Computed values

compound & symmetry & theory & result \\
\hline
orthorhombic Al17Mo4S32 & Cmm2, no. 35 & DFT (r2SCAN) & unit cell volume (106 atoms) 1909 Å³ \\
URhSn & P-62m & DFT (r2SCAN) & unit-cell volume (9 atoms) 192.5 Å³ \\
orthorhombic B6Ir11Mg6 & Pmmm, no. 47 & DFT (r2SCAN) & cell volume 291.2 Å³; number of atoms in the cell 23 \\
AlCO4 & P-1 & r²SCAN+rVV10 & cell volume V (Z = 12) 869.0 Å³; volume per atom 12.07 Å³ \\